First-principles data

We ran r2SCAN on WTa63N64 (Fmmm, orthorhombic) and found that its unit cell volume is 5499 Å³ and its number of formula units Z is 4.

When RhSrSi (P4/nmm, tetragonal) is calculated with r2SCAN+rVV10, the unit cell volume is 145.8 Å³, the number of formula units Z is 2 and the volume per atom is 24.30 Å³.